Calculations on Al$_4$In$_2$As$_5$Sb (P3m1, no. 156) (-0.5% biaxial strain in the (0001) plane) with MACE-MPA-0+D3(BJ) (machine-learned potential) yield a volume of 25.4 Å³/atom.
Calculations on the (10-10) surface of Mg3RhCu2 (P-3m1) (15.2 Å film) with DFT-HSE06 yield a density of states within about 0.2 eV of the Fermi level of 0.323 states/eV per atom.
With DFT-r2SCAN, we obtain for NaCaGeO$_4$H (P2$_1$, no. 4) a field gradient Vzz (H) of 1.90 ×10²¹ V/m², a field gradient's asymmetry (H) of 0.17, a quadrupole coupling size (H) of 0.131 MHz and a highest NQR line (H) of 0.104 MHz.
With DFT-r2SCAN, we obtain for WMoSn (I4/mmm) (+1% biaxial strain in the (001) plane) a lowest optical phonon at the zone centre (negative if imaginary) of 64.54 cm⁻¹.
Calculations on FeCaSi$_2$ (Cmcm, no. 63) (on the lattice of CaFeGe2) with DFT-r2SCAN yield a density of states within about 0.2 eV of the Fermi level of 0.500 states/eV per atom and a largest spin moment on one atom of 2.376 μB.
Calculations on MgPb$_2$Na$_2$O$_6$ (C2/m, no. 12) with r²SCAN with spin–orbit coupling yield a valence spin splitting of 0.00 meV, a valence spin splitting coefficient α of 0.00 eV Å, a conduction spin splitting of 0.00 meV and a conduction spin splitting coefficient α of 0.00 eV Å.
With DFT-HSE06, we obtain for Zr6N6TeS2 (P-31m) an elastic constant C33 of 264.9 GPa, an elastic constant C44 of 95.30 GPa, a Poisson's ratio (Hill average) of 0.279, a longitudinal speed of sound in a polycrystal of 6.740 km/s, a transverse speed of sound in a polycrystal of 3.732 km/s and an elastic Debye temperature of 499.7 K.
With r²SCAN shifted to the HSE06 gap with spin–orbit coupling, we obtain for MoWSe$_4$ (P$\bar{6}$m2, no. 187) a refractive index at long wavelengths of 3.53, an electronic permittivity of 12.5, a refractive index at 589 nm of 4.25, a birefringence at long wavelengths of 0.730, a birefringence at 589 nm of 1.317 and an onset of direct absorption at 1 per μm of 1.68 eV.